With r²SCAN+rVV10, we obtain for K3Ce2YSe6 (C2/m, No. 12) an electron density of states mass of 9.9 m_e, an effective density of conduction states at 300 K of 7.8e+20 per cm³, a distance to the next conduction band of its spin of 0.00 eV, a hole density of states mass of 32 m_e, an effective density of valence states at 300 K of 4.6e+21 per cm³ and a distance to the next valence band of its spin of 1.52 eV.

Calculations on KYCl4 (P2/c, No. 13) with r²SCAN+rVV10 yield an electron density of states mass of 5.1 m_e, an effective density of conduction states at 300 K of 2.9e+20 per cm³, a distance to the next conduction band of 0.07 eV, a hole mass of 3.5 m_e, a hole density of states mass of 3.2 m_e and an effective density of valence states at 300 K of 1.5e+20 per cm³.

Calculations on Ba6Te3Se2S (C2/m, No. 12) with r²SCAN+rVV10 yield an electron density of states mass of 0.99 m_e, an effective density of conduction states at 300 K of 2.5e+19 per cm³, a distance to the next conduction band of 0.45 eV, a hole mass of 0.79 m_e, a hole density of states mass of 1.3 m_e and an effective density of valence states at 300 K of 3.8e+19 per cm³.

With r2SCAN meta-GGA, we obtain for CsK4GaO4 (Pbca, No. 61) an electron density of states mass of 0.42 m_e, an effective density of conduction states at 300 K of 6.9e+18 per cm³, a distance to the next conduction band of 0.32 eV, a hole mass of 20 m_e, a hole density of states mass of 18 m_e and an effective density of valence states at 300 K of 1.8e+21 per cm³.

With r²SCAN+rVV10, we obtain for Tl2SnAs2O6 (P-3m1, No. 164) an electron density of states mass of 2.0 m_e, an effective density of conduction states at 300 K of 7e+19 per cm³, a distance to the next conduction band of 0.99 eV, a hole mass of 1.6 m_e, a hole density of states mass of 8.7 m_e and an effective density of valence states at 300 K of 6.5e+20 per cm³.

Calculations on SrMgSnSe4 (Fdd2, No. 43) with r²SCAN+rVV10 yield an electron density of states mass of 1.4 m_e, an effective density of conduction states at 300 K of 4e+19 per cm³, a distance to the next conduction band of 0.00 eV, a hole mass of 1.3 m_e, a hole density of states mass of 2.4 m_e and an effective density of valence states at 300 K of 9.6e+19 per cm³.

With r2SCAN meta-GGA, we obtain for K2LiNbO4 (C2/m, No. 12) an electron density of states mass of 0.59 m_e, an effective density of conduction states at 300 K of 1.1e+19 per cm³, a distance to the next conduction band of 1.05 eV, a hole mass of 22 m_e, a hole density of states mass of 15 m_e and an effective density of valence states at 300 K of 1.4e+21 per cm³.

Calculations on SrIr2P2 (P3221, No. 154) with r2SCAN meta-GGA yield an electron density of states mass of 3.8 m_e, an effective density of conduction states at 300 K of 1.8e+20 per cm³, a distance to the next conduction band of 0.22 eV, a hole mass of 0.60 m_e, a hole density of states mass of 2.0 m_e and an effective density of valence states at 300 K of 7.2e+19 per cm³.

With r2SCAN meta-GGA, we obtain for RbKPb2F6 (Amm2, No. 38) an electron density of states mass of 0.70 m_e, an effective density of conduction states at 300 K of 1.5e+19 per cm³, a distance to the next conduction band of 0.63 eV, a hole mass of 0.96 m_e, a hole density of states mass of 0.94 m_e and an effective density of valence states at 300 K of 2.3e+19 per cm³.

With r²SCAN+U, we obtain for CrTaNbO6 (P42nm, No. 102) an electron density of states mass of 3.3 m_e, an effective density of conduction states at 300 K of 1.5e+20 per cm³, a distance to the next conduction band of its spin of 0.26 eV, a hole mass of 2.2 m_e, a hole density of states mass of 10 m_e and an effective density of valence states at 300 K of 8.2e+20 per cm³.

Calculations on Cs4HfTe4 (I-42m, No. 121) with r²SCAN+rVV10 yield an electron density of states mass of 0.97 m_e, an effective density of conduction states at 300 K of 2.4e+19 per cm³, a distance to the next conduction band of 0.14 eV, a hole mass of 3.2 m_e, a hole density of states mass of 4.4 m_e and an effective density of valence states at 300 K of 2.3e+20 per cm³.

Calculations on MnAsO4·H2O (C2/c) with r²SCAN+U yield an electron density of states mass of 5.3 m_e, an effective density of conduction states at 300 K of 3.1e+20 per cm³, a distance to the next conduction band of its spin of 0.00 eV, a hole mass of 9.3 m_e, a hole density of states mass of 10 m_e and an effective density of valence states at 300 K of 8.2e+20 per cm³.

With r2SCAN meta-GGA, we obtain for CsAcZnO3 (P21/m) an electron density of states mass of 0.43 m_e, an effective density of conduction states at 300 K of 7.1e+18 per cm³, a distance to the next conduction band of 1.67 eV, a hole mass of 4.0 m_e, a hole density of states mass of 7.9 m_e and an effective density of valence states at 300 K of 5.5e+20 per cm³.

With r²SCAN+rVV10, we obtain for AgCd2InS4 (Cm, No. 8) an electron density of states mass of 0.14 m_e, an effective density of conduction states at 300 K of 1.3e+18 per cm³, a distance to the next conduction band of 1.27 eV, a hole mass of 0.89 m_e, a hole density of states mass of 2.1 m_e and an effective density of valence states at 300 K of 7.7e+19 per cm³.

With r2SCAN meta-GGA, we obtain for Li2TlAsS4 (I-42m, No. 121) an electron density of states mass of 1.0 m_e, an effective density of conduction states at 300 K of 2.6e+19 per cm³, a distance to the next conduction band of 1.50 eV, a hole mass of 0.71 m_e, a hole density of states mass of 3.9 m_e and an effective density of valence states at 300 K of 2e+20 per cm³.

Calculations on Ba5Cd2As4O2 (C2/m, No. 12) with r²SCAN+rVV10 yield an electron density of states mass of 0.74 m_e, an effective density of conduction states at 300 K of 1.6e+19 per cm³, a distance to the next conduction band of 0.62 eV, a hole mass of 0.48 m_e, a hole density of states mass of 0.65 m_e and an effective density of valence states at 300 K of 1.3e+19 per cm³.

Calculations on Ti2FePdSb2 (I-42d) with r2SCAN meta-GGA yield an electron density of states mass of 2.8 m_e, an effective density of conduction states at 300 K of 1.2e+20 per cm³, a distance to the next conduction band of its spin of 0.00 eV, a distance to the conduction bottom of the other spin of 0.01 eV, a hole mass of 1.2 m_e and a hole density of states mass of 2.9 m_e.

Calculations on Sr4Tc3O10 (I4/mmm, No. 139) with r2SCAN meta-GGA yield an electron density of states mass of 3.6 m_e, an effective density of conduction states at 300 K of 1.7e+20 per cm³, a distance to the next conduction band of its spin of 0.00 eV, a hole mass of 1.7 m_e, a hole density of states mass of 2.4 m_e and an effective density of valence states at 300 K of 9.4e+19 per cm³.

Calculations on BaCu(SO4)2 (P-1, No. 2) with r2SCAN meta-GGA yield an electron density of states mass of 22 m_e, an effective density of conduction states at 300 K of 2.6e+21 per cm³, a distance to the next conduction band of its spin of 4.25 eV, a hole mass of 12 m_e, a hole density of states mass of 11 m_e and an effective density of valence states at 300 K of 8.7e+20 per cm³.

With r2SCAN meta-GGA, we obtain for CuGaSnS4 (I-4, No. 82) an electron density of states mass of 0.24 m_e, an effective density of conduction states at 300 K of 3e+18 per cm³, a distance to the next conduction band of 1.32 eV, a hole mass of 1.3 m_e, a hole density of states mass of 3.2 m_e and an effective density of valence states at 300 K of 1.4e+20 per cm³.

Calculations on Na2SnAs2Se6 (P-3) with r²SCAN+rVV10 yield an electron density of states mass of 0.28 m_e, an effective density of conduction states at 300 K of 3.8e+18 per cm³, a distance to the next conduction band of 1.61 eV, a hole mass of 1.3 m_e, a hole density of states mass of 4.5 m_e and an effective density of valence states at 300 K of 2.4e+20 per cm³.

Calculations on Rb4PbU3S12 (Im-3m, No. 229) with r²SCAN+rVV10 yield an electron density of states mass of 7.4 m_e, an effective density of conduction states at 300 K of 5e+20 per cm³, a distance to the next conduction band of 0.00 eV, a hole mass of 0.63 m_e, a hole density of states mass of 3.3 m_e and an effective density of valence states at 300 K of 1.5e+20 per cm³.